We ran LAK on Hf3MoC4 (Pmmm, orthorhombic) (remark: doubtful: it includes the strain energy of another functional's geometry) and found that its ΔEf is -0.77 eV atom⁻¹. When Cd2ZnS2Te(010) surface (Imm2, orthorhombic) (6.3 Å thick film) is calculated with HSE12+SOC, the surface ionization potential is 5.68 eV. We ran r²SCAN+rVV10 on a neutral Te-site vacancy (V_Te) in SbTe3 (P4/mmm, tetragonal) and found that its change in total supercell magnetisation on introducing a vacancy is 0.00 μB. We ran r2SCAN on Sc5Se2 (C2/c) and found that its average Bader volume per Sc atom is 18.8 Å³ and its average Bader volume per Se atom is 30.1 Å³. When Na4Be4AsP3 (I4mm, tetragonal) is calculated with r2SCAN, the lowest zone-center optical phonon frequency (negative if imaginary) is 141.3 cm⁻¹, the ε∞ (isotropic average) is 6.818 and the polarization-averaged long-wavelength refractive index is 2.611. We ran r2SCAN on La8Co4Au (C2/m) and found that its mean Bader charge on lanthanum atoms is 0.83 e, its mean Bader charge on cobalt atoms is -1.31 e and its mean Bader charge on gold atoms is -1.43 e. We ran r2SCAN on ErPdAs (Pnma, orthorhombic) and found that its elastic stiffness C11 is 170 GPa, its elastic stiffness C12 is 84.2 GPa, its elastic stiffness C13 is 69.5 GPa, its elastic stiffness C22 is 199 GPa, its elastic stiffness C23 is 102 GPa and its elastic stiffness C33 is 211 GPa. We ran PBEsol on AuAsTe4 (C2/m, monoclinic) (+0.75% uniaxial deformation along [100]) and found that its atomic volume is 26.1 Å^3/atom. When YRhSi (Pnma) is calculated with r2SCAN, the atomic volume is 18.0 Å^3/atom. When V3GeN2 (P6_3/mmc, hexagonal) is calculated with PBEsol, the ΔEf is -0.96 eV atom⁻¹. When BaAg2InSe4 (I-42m) is calculated with r2SCAN, the lattice parameter along the a axis is 7.274 Å, the unit-cell edge length c is 8.289 Å, the density is 5.934 g/cc and the mean distance to the closest neighbouring atom is 2.718 Å. We ran RPA+ on r²SCAN's orbitals on interstitial Au diffusion in gallium phosphide (zinc-blende, singly positive) and found that its migration energy barrier for 3D percolation is 0.45 eV.